Simulation summary

orthorhombic potassium triiodide (Pnma), element: K by r2SCAN, harmonic -> min ω_opt(Γ) (r2SCAN, < 0 if imaginary) 28 cm⁻¹, ω_max(Γ) (r2SCAN, no LO-TO splitting) 157 cm⁻¹, lowest wavenumber of the cell-doubling phonons calculated with r2SCAN (negative if imaginary) 13 cm⁻¹, most negative vibrational frequency with the r2SCAN meta-GGA (0 if all frequencies are real) 0 cm⁻¹, upper limit of the r2SCAN phonon spectrum 166 cm⁻¹, avg. phonon freq. (DFT, r2SCAN) 66 cm⁻¹